First-principles data

α-Al2O3 [R-3c], C on Al's site next to Zr on Al's site
functional: DFT-HSE06
remark: C_Al–Zr_Al(-4) has rearranged away from the named sites; the host may rearrange around C_Al–Zr_Al(-4); shallow levels aren't counted
lowest stable net charge: -4 e

4H-SiC, B_Si-Vac_Si associate
functional: DFT-HSE06
remark: B_Si–v_Si(-4) may not be converged; B_Si–v_Si can rearrange into a lower defect; shallow levels aren't counted
lowest stable net charge: -4 e

rutile SnO2, Mg_Sn defect
functional: DFT-HSE06
remark: shallow levels aren't counted
lowest stable net charge: -2 e

ZnTe, Al_Zn-Cl_Te associate
functional: DFT-HSE06
remark: Al_Zn–Cl_Te(-2) can rearrange into a lower defect; the host may rearrange around Al_Zn–Cl_Te(-2); Al_Zn–Cl_Te can rearrange into a lower defect; shallow levels aren't counted
lowest stable net charge: -2 e

hafnon (HfSiO4), B_Si-N_O associate
functional: DFT-HSE06
remark: shallow levels aren't counted
lowest stable net charge: -2 e

monoclinic ZrO2, Cl_O-Ge_Zr associate
functional: DFT-HSE06
remark: shallow levels aren't counted
lowest stable net charge: -1 e

bixbyite In2O3 [Ia-3], Hf on In's site next to a vacancy of In
functional: DFT-HSE06
remark: shallow levels aren't counted
lowest stable net charge: -2 e

GaP, N_P-Vac_P associate
functional: DFT-HSE06
remark: N_P–v_P(-3) can rearrange into a lower defect; N_P–v_P can rearrange into a lower defect; shallow levels aren't counted
lowest stable net charge: -3 e

BN [F-43m], C on B's site next to S on N's site
functional: DFT-HSE06
remark: C_B–S_N(-2) can rearrange into a lower defect; C_B–S_N(-2) has rearranged away from the named sites; C_B–S_N can rearrange into a lower defect; shallow levels aren't counted
lowest stable net charge: -2 e

sinoite (Si2N2O), Al_Si-C_N associate
functional: DFT-HSE06
remark: shallow levels aren't counted
lowest stable net charge: -2 e

Cu2O [Pn-3m], interstitial H next to interstitial H
functional: DFT-HSE06
remark: the host may rearrange around H_i–H_i(-2); shallow levels aren't counted
lowest stable net charge: -2 e

HfZrO4 [Pc, monoclinic], Sr_Hf-Y_Zr associate, ordered alloy structure
functional: DFT-HSE06
remark: shallow levels aren't counted
lowest stable net charge: -3 e